Cs₃Rh₂O₆ [R3̄] by HSE06 → theoretical band gap 0.43 eV
HfGa₂F₈ [C2/m] by HSE06 → theoretical band gap 5.41 eV
TaV2Te6 [C2/m] by HSE06 → theoretical band gap 0.00 eV
RbKNa₂SeS [Imm2] by r²SCAN → theoretical band gap 2.78 eV
CaCeCu₂Si₂ [P3̄m1] by HSE06 → theoretical band gap 0.00 eV
CaMn2(P2O7)2 [P1] by r²SCAN+U → theoretical band gap 1.36 eV
V₄GaC₃ [P6₃/mmc] by r²SCAN → theoretical band gap 0.00 eV
CsI2 [C2/m], -1% biaxial strain in the (100) plane by HSE06 → theoretical band gap 2.28 eV
Ba2Mn2O5 [Pbam] by HSE06 → theoretical band gap 2.95 eV
NdMg2SbO6 [R-3] by HSE06 (remark: 4f levels left out) → theoretical band gap 5.48 eV
CH4N4O2 [Fdd2] by HSE06 → theoretical band gap 4.44 eV
Zr₆In₂C [P4/mmm] by r²SCAN → theoretical band gap 0.00 eV
Rh₂PdZn₃ [P4/mmm], pressure: 12 GPa by PBEsol → theoretical band gap 0.00 eV
Fe₅O₇ [Cm] by r²SCAN+U → theoretical band gap 0.45 eV
Ga₃AlP₄ [Pmm2] by HSE06 → theoretical band gap 2.28 eV
HfTiNb₁₄ [Cmmm] by r²SCAN → theoretical band gap 0.00 eV
C₁₄H₁₈O₁₀S₂ [P1̄] by HSE06 → theoretical band gap 4.29 eV
AlSb [F-43m], +0.75% shear strain between [110] and [001] by DSH → theoretical band gap 1.83 eV; vs experiment: unstrained AlSb (zincblende, F-43m): band gap = 1.65 eV
Ca₃Zr₂SnN₆ [C2/m] by HSE06 → theoretical band gap 2.05 eV
Cs4ZnP2 [R-3m] by HSE06 → theoretical band gap 1.60 eV
Cu2ZnZrSe4 [Fmm2] by revPBE0 → theoretical band gap 2.53 eV
K₂LiCuH₄ [Fddd] by HSE06 → theoretical band gap 3.13 eV
C₁₇H₁₇NO₄Zn [C2] by HSE06 → theoretical band gap 5.15 eV
CuPt-ordered InGaSb₂ by GW (G0W0 from HSE06) → theoretical band gap 0.22 eV; vs experiment: Ga0.5In0.5Sb (alloy, F-43m): band gap = 0.34 eV
Sr2IrPtN [P4/mmm] by HSE06 → theoretical band gap 0.00 eV
Ru3Pt2Ni [P4/mmm], +1.5% biaxial strain in the (100) plane by optB86b-vdW → theoretical band gap 0.00 eV
TaNb2Ni2Al7 [Cm], +1.5% uniaxial strain along [010] by HSE06 → theoretical band gap 0.00 eV
Rh₄InBi₁₂ [Im3̄] by r²SCAN+rVV10 → theoretical band gap 0.00 eV
LaIn₂HgSi [I4mm] by PBEsol → theoretical band gap 0.00 eV
Fe6Ga [R-3m], (0001) surface, 5.7 Å film by HISS → theoretical band gap 0.00 eV
Y₈AgIn₃ [P6₃mc] by r²SCAN → theoretical band gap 0.00 eV
Na₃Co(AsO₄)(CO₃) [P2₁] by HSE06 → theoretical band gap 4.57 eV